Computed values

## Zr₂Cu₇ (space group C2/m, no. 12)
r2SCAN results
remark: metallic, and in good metals electrons carry most of the heat
B/G ratio: 2.89
longitudinal sound velocity: 5.13 km s⁻¹
shear-wave speed c_s: 2.50 km s⁻¹
v_m: 2.81 km s⁻¹
Debye temperature: 349 K
amorphous limit of the lattice thermal conductivity: 0.98 W/m-K

## BaHf(PO4)2 (space group C2/m), K on Ba's site
r2SCAN with HSE06 band edges results
remark: further charges may be stable
charge-state transition level (0/-) referenced to the VBM: 1.67 eV
charge-state transition level (0/-) under the CBM: 5.15 eV